r2SCAN run on TmVO4 (thulium orthovanadate) (I41/amd) finished: conventional cell volume (24 atoms) = 307.0 Å³
PET-OMat-S (machine-learned potential) run on CsKGe2P2 (P3m1) finished: conventional cell volume = 167.0 Å³, number of formula units Z = 1, volume per atom = 27.83 Å³
r²SCAN-L run on ordered Ga1.5Al1.5N2Sb (P3m1) finished: conventional cell volume (12 atoms) = 194.3 Å³
CHGNet 0.3.0 (machine-learned potential) run on HfNb3O8 (Pmm2) finished: conventional cell volume (Z = 1) = 134.3 Å³
r2SCAN run on Ga2PdO5 (C2/m) finished: conventional cell volume = 364.5 Å³, number of formula units Z = 4
vdW-DF-C09 run on NiAgSb2 (P-3m1) finished: conventional cell volume = 81.90 Å³, number of formula units Z = 1, volume per atom = 20.48 Å³
SevenNet-l3i5 (machine-learned potential) run on Pt4Os (I4/m) finished: conventional cell volume = 153.1 Å³, number of atoms in the cell = 10
PBEsol run on Cu2GeSTeSe (P1) finished: conventional cell volume (6 atoms) = 130.3 Å³
LDA run on wurtzite mercury(II) telluride finished: conventional cell volume (Z = 2) = 133.0 Å³
r²SCAN+U+rVV10 run on NiTeO4 (P21/c) finished: conventional cell volume (Z = 2) = 130.8 Å³, volume per atom = 10.90 Å³
r²SCAN+rVV10 run on Al2VTe4 (P-3m1) finished: conventional cell volume = 209.6 Å³, number of atoms in the cell = 7, volume per atom = 29.94 Å³
r2SCAN run on Mg3Sb2P4 (P-43m) finished: conventional cell volume = 229.9 Å³, number of formula units Z = 1
r2SCAN run on Ta11HfC6 (P31m) finished: conventional cell volume (18 atoms) = 251.5 Å³
PBEsol run on InI (indium monoiodide) (Fm-3m) finished: conventional cell volume (8 atoms) = 314.9 Å³
r2SCAN run on ZnAuAgGeTe4 (I-4) finished: conventional cell volume (16 atoms) = 485.0 Å³
SevenNet-0 (machine-learned potential) run on NiCo2Ti3Si3 (Cm) finished: conventional cell volume (18 atoms) = 263.4 Å³